Calculated properties

NpH2 (space group Fm-3m), (100) surface, ending in half a plane of H over Np by r²SCAN => outward displacement of the outermost H atoms relative to the slab centre -1.44 Å
MgAlON (space group Pca21), (010) surface plane, top layer MgO, then AlN by r²SCAN => outward displacement of the outermost O atoms relative to the slab centre -0.02 Å, outward displacement of the outermost Mg atoms relative to the slab centre -0.14 Å
InSiSe3 (space group P-31m), (10-13) surface plane, top layer Se, then Se, a half-occupied layer of Si, Se, In, Se and Se by r2SCAN+rVV10 => outward displacement of the outermost Se atoms relative to the slab centre -0.07 Å
YbAg2 (space group I4/mmm), (110) surface, ending in YbAg2 over YbAg2 by r²SCAN => outward displacement of the outermost Ag atoms relative to the slab centre -0.13 Å, outward displacement of the outermost Yb atoms relative to the slab centre 0.13 Å
FeCoAl2 (space group I4/mmm), (101) surface plane, top layer a half-occupied layer of Fe, then Al by r²SCAN => outward displacement of the outermost Fe atoms relative to the slab centre -0.22 Å
orthorhombic perovskite SrNbO3, (001) surface plane, top layer 2 O, then O by r²SCAN => outward displacement of the outermost O atoms relative to the slab centre -0.32 Å
Mg3MnNi2 (space group Fd-3m), (111) surface plane, top layer a half-occupied layer of Mn, then 3 Mg by r²SCAN => outward displacement of the outermost Mn atoms relative to the slab centre 0.01 Å
BaY2S3 (space group P-3m1), (0001) surface plane, top layer a half-occupied layer of Ba, then S by r²SCAN => outward displacement of the outermost Ba atoms relative to the slab centre -0.14 Å